HSE06 predicts that rhombohedral CaGa<sub>3</sub>B<sub>4</sub>O<sub>12</sub> (No. 155) has a theoretical spin-resolved band gap (one channel) of 7.02 eV. HSE06 gives rhombohedral Nb<sub>3</sub>IrRb<sub>2</sub>O<sub>12</sub> (No. 166) a theoretical spin-resolved band gap (one channel) of 1.90 eV. HSE06 gives orthorhombic CoAg<sub>2</sub>F<sub>5</sub> (No. 55) a theoretical spin-resolved band gap (one channel) of 3.98 eV. HSE06 gives Ca3WN3 (P63/m) a theoretical spin-resolved band gap (one channel) of 2.64 eV. HSE06 gives tetragonal AlCa<sub>2</sub>O<sub>4</sub> (No. 139) a theoretical spin-resolved band gap (one channel) of 6.48 eV. HSE06 predicts that rhombohedral Be<sub>2</sub>K<sub>3</sub>Cl<sub>8</sub> (No. 166) has a theoretical spin-resolved band gap (one channel) of 7.32 eV. HSE06 gives hexagonal NbK<sub>6</sub>As<sub>4</sub> (No. 186) a theoretical spin-resolved band gap (one channel) of 1.95 eV. HSE06 predicts that cubic Mn<sub>5</sub>NiS<sub>8</sub> (No. 216) has a theoretical spin-resolved band gap (one channel) of 1.88 eV. HSE06 gives triclinic Mn<sub>8</sub>Ca<sub>6</sub>Sr<sub>2</sub>O<sub>21</sub> (No. 1) a theoretical spin-resolved band gap (one channel) of 3.57 eV. HSE06 gives tetragonal CrRb<sub>2</sub>I<sub>4</sub> (No. 139) a theoretical spin-resolved band gap (one channel) of 4.56 eV. HSE06 predicts that monoclinic Pu<sub>2</sub>FrF<sub>8</sub> (No. 12) has a theoretical spin-resolved band gap (one channel) of 7.86 eV. HSE06 gives tetragonal CrPtO<sub>4</sub> (No. 109) a theoretical spin-resolved band gap (one channel) of 2.62 eV.